Computed values

DFT (r2SCAN) run on V5Si3 on a Si (110) substrate, with Se segregation finished: interfacial energy σ = 1.37 J m-2
DFT (r2SCAN) run on LaRh3 on an AlN (000-1) substrate finished: interfacial energy σ = 1.70 J m-2
DFT (r2SCAN) run on Ni3B on a GaSb (001) substrate finished: interfacial energy σ = 0.93 J m-2
DFT (r2SCAN) run on ScRe2 on a ZnO (0001) substrate finished: interfacial energy σ = -4.19 J m-2